crystal & symmetry & method & spin wave stiffness [meV Å²] \\
\hline
CaCu3Cr2Sb2O12 & Pn-3 & r2SCAN meta-GGA & 359 \\